Simulation summary

Within HSE, MgGa2N2 (space group P63/mmc) is found to have a formation energy of -0.56 eV/atom.
Within r²SCAN, H5ScZr2 (space group P3m1) is found to have a net magnetic moment of 0.00 μB/atom.
GeMg2Pt2Si (space group P21/m) was studied in r²SCAN, where its formation energy equals -0.70 eV/atom.
Rb5GaSe4 (space group P21/m) was studied in GGA-PBE, where its net magnetic moment equals 0.00 μB/atom.